Simulation summary

With r2SCAN, we obtain for BaPtGa3 [Cmcm] a free-carrier plasma frequency of 3.78 eV, an rms Fermi velocity ⟨v_F²⟩^(1/2) of 5.85 ×10⁵ m/s, a figure of merit ρ$_{0λ}$ of 21.7 ×10⁻¹⁶ Ω m², a lowest Drude plasma frequency of 3.27 eV, a maximum plasma frequency of 4.03 eV and a product of resistivity and electron mean free path along the most favourable axis of 18.9 ×10⁻¹⁶ Ω m².
Calculations on N6 Na3 Nb1 Ta2 [No. 12] with r2SCAN yield a m*$_{DOS}$ (electrons) of 1.7 m0, an effective conduction band density of states (300 K) of 5.5e+19 cm^-3, a CB1–CB2 separation of 0.60 eV, a hole eff. mass of 0.43 m0, a DOS effective mass m*$_{DOS}$ (holes) of 1.5 m0 and a valence band effective density of states N$_{v}$ at 300 K of 4.6e+19 cm^-3.
With r2SCAN, we obtain for Ac2 H2 Se1 Te1 [No. 164] a calculated min. direct gap (incl. SOC) of 2.39 eV.
With BEEF-vdW, we obtain for the (010) Cs1 In1 P2 Zn1 surface [No. 12] (film thickness 8.3 Å) a surface ionization potential (IP) of 3.9 eV.
Calculations on MgSiF6 [R-3] with r2SCAN yield an ion-clamped dielectric constant (r²SCAN) of 1.89.
With r2SCAN+U, we obtain for Ca1 Ni1 O2 [No. 15] a magnetic moment of 0.0 μB per atom.
With r2SCAN, we obtain for MoRu2 [C2/m] a V/N of 14 A^3/atom.
With r2SCAN+rVV10 with HSE06 band edges, we obtain for the point defect N$_{\mathrm{Se}}$ in Ba4 S3 Se1 [No. 65] a transition level ε(0/1+) measured from the VBM of 0.90 eV, a transition level ε(0/1+) measured down from the CBM of 2.09 eV, a transition level ε(1-/0) measured from the VBM of 1.89 eV and a transition level ε(1-/0) measured down from the CBM of 1.10 eV.
With HSE06, we obtain for Hf1 Nb1 P1 [No. 189] a ΔH$_{f}$ of -1.0 eV atom⁻¹.
Calculations on Ga2 S1 Se2 [No. 9] with r2SCAN yield a K/μ of 1.45, a compressional wave velocity of 3.91 km s⁻¹, a shear wave velocity of 2.35 km s⁻¹, a Debye sound velocity v$_{D}$ of 2.60 km s⁻¹, a T$_{D}$ of 268 K and a minimum lattice thermal conductivity κ$_{min}$ of 0.58 W/m·K.
With SG4, we obtain for As2 Mg2 Sc1 [No. 164] a calculated band gap E$_{g}$ of 0.0 eV.
With r2SCAN, we obtain for Cu2MgO4 [Fd-3m] a m*$_{DOS}$ (electrons) of 1.3 m0, an effective conduction band density of states (300 K) of 3.9e+19 cm^-3, an energy difference from the first conduction band to the next with the same spin of 0.00 eV, a separation between E$_{c}$↑ and E$_{c}$↓ of 4.08 eV, a hole eff. mass of 3.8 m0 and a DOS effective mass m*$_{DOS}$ (holes) of 7.8 m0.
With r2SCAN, we obtain for Co1 Pd1 Sb2 [No. 164] a compression modulus of 117 GPa.
Calculations on Ta3Pt4Cu [Pmmm] with MACE-MPA-0 (machine-learned potential) yield a lowest zone-center optical phonon frequency (negative if imaginary) of 72.62 1/cm.
With r2SCAN+D3(BJ), we obtain for Al1 Ga1 Se3 [No. 36] ((010) in-plane biaxial strain of +2.4%, no out-of-plane cell relaxation) a calculated band gap E$_{g}$ of 2.0 eV.
Calculations on C8H12F6N4O6S2Zn [P-1] with r2SCAN+rVV10 yield a K/μ of 2.27, a compressional wave velocity of 3.01 km s⁻¹, a shear wave velocity of 1.59 km s⁻¹, a Debye sound velocity v$_{D}$ of 1.77 km s⁻¹, a T$_{D}$ of 240 K and a minimum lattice thermal conductivity κ$_{min}$ of 0.71 W/m·K.